DFT results

| compound | space group | functional | result |
|---|---|---|---|
| VSiO3 | C2/c | r²SCAN+U | root mean square displacement (RMSD) of V along the crystallographic a axis at 298 K 0.064 Å; root-mean-square displacement of vanadium atoms along b at 298 K 0.062 Å; 298 K rms displacement ⟨u_c²⟩^(1/2) of vanadium atoms 0.065 Å; root mean square displacement (RMSD) of Si along the crystallographic a axis at 298 K 0.057 Å; root-mean-square displacement of silicon atoms along b at 298 K 0.060 Å; 298 K rms displacement ⟨u_c²⟩^(1/2) of silicon atoms 0.057 Å |
| GaCuGeTe4 | I-4 | r²SCAN+rVV10 | 298 K rms displacement ⟨u_c²⟩^(1/2) of tellurium atoms 0.109 Å; √⟨u_⊥c²⟩ of Te at 298 K 0.110 Å |
| ZnInGaSe4 | I-4 | r²SCAN+rVV10 | 298 K rms displacement ⟨u_c²⟩^(1/2) of selenium atoms 0.105 Å; √⟨u_⊥c²⟩ of Se at 298 K 0.102 Å |
| YSbS3 | P2_1/m | r²SCAN+rVV10 | root mean square displacement (RMSD) of S along the crystallographic a axis at 298 K 0.092 Å; root-mean-square displacement of sulfur atoms along b at 298 K 0.092 Å; 298 K rms displacement ⟨u_c²⟩^(1/2) of sulfur atoms 0.099 Å |
| YKGeS4 | P2_1 | r²SCAN+rVV10 | root mean square displacement (RMSD) of K along the crystallographic a axis at 298 K 0.175 Å; root-mean-square displacement of potassium atoms along b at 298 K 0.182 Å; 298 K rms displacement ⟨u_c²⟩^(1/2) of potassium atoms 0.126 Å; root mean square displacement (RMSD) of Y along the crystallographic a axis at 298 K 0.093 Å; root-mean-square displacement of yttrium atoms along b at 298 K 0.104 Å; 298 K rms displacement ⟨u_c²⟩^(1/2) of yttrium atoms 0.109 Å |
| Ba3MnS5 | I4/mcm | r²SCAN+rVV10 | 298 K rms displacement ⟨u_c²⟩^(1/2) of barium atoms 0.120 Å; √⟨u_⊥c²⟩ of Ba at 298 K 0.107 Å; 298 K rms displacement ⟨u_c²⟩^(1/2) of manganese atoms 0.081 Å; √⟨u_⊥c²⟩ of Mn at 298 K 0.106 Å; 298 K rms displacement ⟨u_c²⟩^(1/2) of sulfur atoms 0.129 Å; √⟨u_⊥c²⟩ of S at 298 K 0.122 Å |
| PdCaSi | P2_1/c | DFT-r2SCAN | root mean square displacement (RMSD) of Ca along the crystallographic a axis at 298 K 0.097 Å; root-mean-square displacement of calcium atoms along b at 298 K 0.096 Å; 298 K rms displacement ⟨u_c²⟩^(1/2) of calcium atoms 0.104 Å; root mean square displacement (RMSD) of Pd along the crystallographic a axis at 298 K 0.089 Å; root-mean-square displacement of palladium atoms along b at 298 K 0.109 Å; 298 K rms displacement ⟨u_c²⟩^(1/2) of palladium atoms 0.086 Å |
| Cu3GeO4 | Pmn21 | DFT-r2SCAN | root mean square displacement (RMSD) of O along the crystallographic a axis at 298 K 0.090 Å; root-mean-square displacement of oxygen atoms along b at 298 K 0.091 Å; 298 K rms displacement ⟨u_c²⟩^(1/2) of oxygen atoms 0.125 Å |